Q: What does DFT (r2SCAN) give for Y2MgZn [P4/mmm]?
A: The incompressibility is 52 GPa.

Task: estimate the DFT (r2SCAN) result for ordered V3Ge0.5Si0.5 [Pm-3].
Answer: incompressibility 201 GPa

Task: estimate the DFT (r2SCAN) result for C1 O4 Ti4 [C2/m].
Answer: incompressibility 170 GPa

Q: What does r²SCAN+U give for Mn(CO3)2 [P21/c]?
A: The incompressibility is 54 GPa.

Task: estimate the DFT (r2SCAN) result for B1 Hf5 N4 [R-3m].
Answer: incompressibility 251 GPa

Q: What does SevenNet-0 (machine-learned potential) give for Ag2 Se2 Sr1 [P-3m1]?
A: The incompressibility is 46 GPa.

Task: estimate the WC result for Bi1 Ca4 Cl1 S2 [I4/mmm].
Answer: incompressibility 46 GPa

Task: estimate the DFT-PBEsol result for B1 Ga1 Ti1 [P-6m2].
Answer: incompressibility 169 GPa

Task: estimate the DFT (r2SCAN) result for Lu1 O9 Ru3 [P21/m].
Answer: incompressibility 163 GPa

Task: estimate the DFT (r2SCAN) result for VW8Mo4 [R-3m].
Answer: incompressibility 296 GPa

Task: estimate the DFT (r2SCAN) result for Cs1 Cu1 Hf1 Te3 [Cmcm].
Answer: incompressibility 28 GPa

Task: estimate the DFT (r2SCAN) result for Cl3 Eu1 O12 [P63/m].
Answer: incompressibility 28 GPa

Task: estimate the r²SCAN+U result for CoMnO2 [I-42d].
Answer: incompressibility 131 GPa

Task: estimate the r²SCAN+rVV10 result for 3R-MoSeS [R3m].
Answer: incompressibility 54 GPa

Q: What does DFT (r2SCAN) give for Pd1 Pt2 Y4 [R-3m]?
A: The incompressibility is 91 GPa.

Task: estimate the hybrid DFT (HSE06) result for Ta1 Zn2 [I4/mmm].
Answer: incompressibility 133 GPa

Q: What does DFT (r2SCAN) give for Ba2 O6 Pt1 Ti1 [Fm-3m]?
A: The incompressibility is 180 GPa.

Task: estimate the r²SCAN+U result for Au1 Co1 O2 [R-3m].
Answer: incompressibility 213 GPa

Q: What does DFT (r2SCAN) give for PtSe [P42/mmc]?
A: The incompressibility is 118 GPa.

Q: What does DFT-PBEsol give for Rh5Cu [C2/m]?
A: The incompressibility is 269 GPa.

Task: estimate the r²SCAN+U result for Fe1 Mg1 O5 P1 [Cc].
Answer: incompressibility 121 GPa

Q: What does DFT (r2SCAN) give for In4 S3 [C2/m]?
A: The incompressibility is 25 GPa.

Q: What does DFT-PBEsol give for Sc6 Se5 Zn1 [C2/m]?
A: The incompressibility is 85 GPa.

Q: What does DFT-PBEsol give for As4 Ca1 Co4 La1 [P4/mmm]?
A: The incompressibility is 106 GPa.